compound & space group & functional & result \\
\hline
InAl3P2As2 & Fmm2 & PET-OMat-S (machine-learned potential) & conventional cell volume 1498 Å³; number of atoms in the cell 64; volume per atom 23.41 Å³ \\
Ag$_{5}$SbSe$_{4}$Br$_{2}$ & No. 38 & r2SCAN+rVV10 & conventional cell volume (Z = 2) 609.4 Å³ \\
Ga2Al3Sb5 & R3m & PET-OMAD-S (machine-learned potential) & conventional cell volume (hexagonal axes) 866.7 Å³; number of atoms in the cell 30 \\
Rh$_{2}$Al$_{2}$Si & No. 164 & HISS & conventional cell volume 72.51 Å³; number of atoms in the cell 5 \\
YZn$_{3}$Al$_{4}$ & No. 123 & DFT-r2SCAN & conventional cell volume 143.1 Å³; number of atoms in the cell 8 \\
B$_{2}$Al$_{4}$P$_{5}$As & No. 156 & DFT-HSE06 & conventional cell volume 214.6 Å³; number of formula units Z 1; volume per atom 17.89 Å³ \\
HfTi3O8 & I-42m & SevenNet-0 (machine-learned potential) & conventional cell volume 249.8 Å³; number of atoms in the cell 24 \\
MgCu2-type ZrFe$_{2}$ & - & DFT-PBEsol & conventional cell volume (Z = 8) 331.1 Å³ \\
Ag$_{6}$SnF$_{12}$ & No. 148 & DFT-r2SCAN & conventional cell volume (hexagonal axes) 861.8 Å³; number of formula units Z 3 \\
TaOsIr$_{2}$ & No. 63 & DFT-r2SCAN & conventional cell volume (Z = 4) 237.3 Å³ \\
LaRuMnSi$_{2}$ & No. 119 & PET-OMat-S (machine-learned potential) & conventional cell volume 176.5 Å³; number of atoms in the cell 10 \\
La$_{2}$CuSnO$_{6}$ & No. 11 & r2SCAN+U & conventional cell volume (40 atoms) 522.8 Å³ \\
Ti4Ge3Si & P21/m & DFT-r2SCAN & conventional cell volume 250.1 Å³; number of formula units Z 2 \\
half-Heusler ZrPdPb & - & DFT-r2SCAN & conventional cell volume (12 atoms) 266.9 Å³; volume per atom 22.24 Å³ \\
cementite-type Cr$_{3}$C & - & MACE-MPA-0 (machine-learned potential) & conventional cell volume 154.3 Å³; number of atoms in the cell 16; volume per atom 9.642 Å³ \\
MnCo$_{2}$Sn$_{4}$ & No. 166 & MACE-MPA-0 (machine-learned potential) & conventional cell volume (hexagonal axes, 21 atoms) 381.6 Å³ \\
BaNi$_{2}$PAs & No. 107 & PET-OMat-S (machine-learned potential) & conventional cell volume (Z = 2) 194.7 Å³; volume per atom 19.47 Å³ \\
LiSnAs & No. 166 & r2SCAN+rVV10 & conventional cell volume (hexagonal axes) 394.9 Å³; number of formula units Z 6; volume per atom 21.94 Å³ \\
Zn$_{4}$SeTe$_{2}$S & No. 8 & DFT-r2SCAN & conventional cell volume 391.9 Å³; number of formula units Z 2 \\
AgScSe$_{2}$ & No. 166 & r2SCAN+rVV10 & conventional cell volume (hexagonal axes, 12 atoms) 260.0 Å³; volume per atom 21.67 Å³ \\
InTiF$_{4}$ & No. 52 & r2SCAN+U & conventional cell volume (24 atoms) 377.8 Å³; volume per atom 15.74 Å³ \\
ReNiSi & No. 189 & DFT-r2SCAN & conventional cell volume 109.0 Å³; number of formula units Z 3 \\
Rb$_{3}$BrF$_{2}$ & No. 71 & DFT-r2SCAN & conventional cell volume (12 atoms) 354.5 Å³ \\
Ti$_{3}$HfCN$_{3}$ & No. 99 & DFT-PBEsol & conventional cell volume 80.70 Å³; number of atoms in the cell 8 \\